crystal & space group & experiment & method & result \\
\hline
cubic Ga$_{3}$La$_{12}$N$_{4}$ & Im$\bar{3}$m & - & r²SCAN+rVV10 & E$_{hull}$ 80 meV atom⁻¹; crystal binding energy relative to isolated atoms 5.02 eV atom⁻¹; DOS(E$_{F}$) 0.55 per eV per atom; bare linear specific-heat coefficient γ$_{b}$ 24.3 mJ/(mol K²); density ρ 6.21 g/cm^3 \\
orthorhombic ZnRhNi$_{2}$ & Cmmm & - & r²SCAN & E$_{hull}$ 98 meV atom⁻¹; crystal binding energy relative to isolated atoms 4.17 eV atom⁻¹; DOS(E$_{F}$) 0.87 per eV per atom; bare linear specific-heat coefficient γ$_{b}$ 8.16 mJ/(mol K²); density ρ 9.93 g/cm^3 \\
LiMnSb & P4/nmm & - & r²SCAN & vib. entropy (50 K) 12.0 J/(mol K); vib. entropy (100 K) 34.8 J/(mol K); vib. entropy (200 K) 73.2 J/(mol K); vib. entropy (298 K) 100.2 J/(mol K); vib. entropy (600 K) 150.3 J/(mol K); vib. entropy (1000 K) 188.1 J/(mol K) \\
NiAs-type cobalt(II) sulfide (CoS) & P6$_{3}$/mmc & cohesive energy 4.1 eV per atom, density 5.95 g/cm³ & r²SCAN & E$_{hull}$ 139 meV atom⁻¹; crystal binding energy relative to isolated atoms 4.21 eV atom⁻¹; DOS(E$_{F}$) 0.52 per eV per atom; bare linear specific-heat coefficient γ$_{b}$ 2.46 mJ/(mol K²); density ρ 5.78 g/cm^3 \\